When ordered Cs$_2$Rb$_{0.5}$K$_{0.5}$Sb [P$\bar{6}$m2, no. 187] is calculated with r2SCAN+rVV10 shifted to the HSE06 gap, the calculated absorption threshold measured from the band-gap energy is 0.39 eV, the absorption threshold for vertical transitions at α = 10 μm⁻¹ is 1.64 eV, the direct-transition absorption coefficient α(589 nm) is 46 per μm and the photovoltaic efficiency limit of a 0.5 μm film from direct optical transitions is 17.6 %.
When CdBaPF [P4/nmm, no. 129] is calculated with r2SCAN shifted to the HSE06 gap, the calculated absorption threshold measured from the band-gap energy is 0.54 eV, the absorption threshold for vertical transitions at α = 10 μm⁻¹ is 2.90 eV, the direct-transition absorption coefficient α(589 nm) is 0.037 per μm and the photovoltaic efficiency limit of a 0.5 μm film from direct optical transitions is 10.7 %.
When TiY$_3$K$_3$Se$_8$ [R$\bar{3}$m, no. 166] is calculated with r2SCAN+rVV10 shifted to the HSE06 gap, the calculated absorption threshold measured from the band-gap energy is 0.07 eV, the absorption threshold for vertical transitions at α = 10 μm⁻¹ is 2.31 eV, the direct-transition absorption coefficient α(589 nm) is 7.5 per μm and the photovoltaic efficiency limit of a 0.5 μm film from direct optical transitions is 25.3 %.
When ordered ZnSn$_{0.5}$Si$_{0.5}$As$_2$ [I$\bar{4}$2m, no. 121] is calculated with r2SCAN shifted to the HSE06 gap, the calculated absorption threshold measured from the band-gap energy is 0.11 eV, the absorption threshold for vertical transitions at α = 10 μm⁻¹ is 1.88 eV, the direct-transition absorption coefficient α(589 nm) is 16 per μm and the photovoltaic efficiency limit of a 0.5 μm film from direct optical transitions is 22.3 %.
When RuLa$_7$Cl$_{12}$ [R$\bar{3}$, no. 148] is calculated with r2SCAN+rVV10 shifted to the HSE06 gap, the calculated absorption threshold measured from the band-gap energy is 0.02 eV, the absorption threshold for vertical transitions at α = 10 μm⁻¹ is 0.56 eV, the direct-transition absorption coefficient α(589 nm) is 12 per μm and the photovoltaic efficiency limit of a 0.5 μm film from direct optical transitions is 9.0 %.
When SnMgAg$_2$Se$_4$ [I$\bar{4}$2m, no. 121] is calculated with r2SCAN+rVV10 shifted to the HSE06 gap, the calculated absorption threshold measured from the band-gap energy is 0.02 eV, the absorption threshold for vertical transitions at α = 10 μm⁻¹ is 2.13 eV, the direct-transition absorption coefficient α(589 nm) is 9.3 per μm and the photovoltaic efficiency limit of a 0.5 μm film from direct optical transitions is 30.3 %.
We ran r2SCAN shifted to the HSE06 gap on VK$_2$Te$_3$O$_{12}$ [R$\bar{3}$m, no. 166] and found that its calculated absorption threshold measured from the band-gap energy is 0.10 eV, its absorption threshold for vertical transitions at α = 10 μm⁻¹ is 3.44 eV, its direct-transition absorption coefficient α(589 nm) is 0.00 per μm and its photovoltaic efficiency limit of a 0.5 μm film from direct optical transitions is 6.8 %.
When Ba$_3$NBr$_3$ [C2/m, no. 12] is calculated with r2SCAN+rVV10 shifted to the HSE06 gap, the calculated absorption threshold measured from the band-gap energy is 0.44 eV, the absorption threshold for vertical transitions at α = 10 μm⁻¹ is 3.60 eV, the direct-transition absorption coefficient α(589 nm) is 0.00 per μm and the photovoltaic efficiency limit of a 0.5 μm film from direct optical transitions is 5.1 %.